With r²SCAN, we obtain for γ′-trinickel aluminide (Pm$\bar{3}$m, cubic) a unit-cell volume (4 atoms) of 43.83 Å³.
Calculations on MgCd5S3Se3 (P3m1) with r²SCAN yield a unit-cell volume (Z = 1) of 320.6 Å³.